Q: What does hybrid DFT (HSE06) give for the (Mg_In + Ti_In) complex in bixbyite In2O3 (remark: shallow levels aren't counted)?
A: The lower limit of the stable charge-state range is 0 e.

Q: What does hybrid DFT (HSE06) give for the (B_Ge + F_i) complex in zinc-blende Si0.5Ge0.5 (an ordered alloy) (remark: B_Ge–F_i can rearrange into a lower defect; shallow levels aren't counted)?
A: The lower limit of the stable charge-state range is -2 e.

Q: What does hybrid DFT (HSE06) give for the (La_Hf + La_Hf) complex in monoclinic HfO2 (P21/c, no. 14) (remark: shallow levels aren't counted)?
A: The lower limit of the stable charge-state range is -2 e.